DFT results

crystal & space group & method & calculated electronic band gap [eV] \\
\hline
Gd$_{4}$La$_{2}$O$_{9}$ & C2/m & hybrid DFT (HSE06) & 4.92 \\